First-principles data

crystal & space group & functional & result \\
\hline
Li₂S & P-62m & r2SCAN & unit cell volume (Z = 3) 128.4 Å³ \\
Al₂AsSb & P-4m2 & rSCAN & unit-cell volume 104.3 Å³; number of formula units Z 1 \\
cubic CaTiO3 & Pm-3m & PBEsol & volume of the conventional unit cell 57.05 Å³; number of atoms in the cell 5; volume per atom 11.41 Å³ \\
Ba₂Bi₂O₅ & P2₁/c & r2SCAN & unit-cell volume (Z = 2) 339.0 Å³; volume per atom 18.84 Å³ \\
AuCu₃Al₂ & I4₁/amd & r2SCAN+rVV10 & unit-cell volume (24 atoms) 318.8 Å³ \\
ordered In₀.₇₅Ga₀.₂₅As & P-43m & MACE-MPA-0 (machine-learned potential) & cell volume V (8 atoms) 225.8 Å³ \\
BaCr₂O₄ & Pmmn & r2SCAN & volume of the unit cell 375.2 Å³; number of formula units Z 4 \\
ScZr₃Pt₂ & Pmc2₁ & r2SCAN & volume of the unit cell (Z = 2) 249.2 Å³ \\
TaCu₅ & P-62m & r2SCAN & unit-cell volume 75.79 Å³; number of formula units Z 1 \\
Zn₃BeS₄ & R3m & r2SCANh & conventional cell volume (hexagonal axes, Z = 3) 439.2 Å³ \\
Ca₂Pt₉Al₁₆ & Immm & r2SCAN & unit cell volume (Z = 2) 902.3 Å³ \\
Cu₃O₄ & Pnnm & r2SCAN & unit cell volume (Z = 2) 158.1 Å³ \\